Calculated properties

scacchite (MnCl2) (R-3m), u: 5.8, double counting: following, kelvin: 600 by PBEsol+DMFT at 600 K with U = 5.8 eV -> percentage of magnetic-ion-derived states at the poorer edge of the DMFT gap Eg, reported as 0 if Eg is zero or set by a wide band 52 %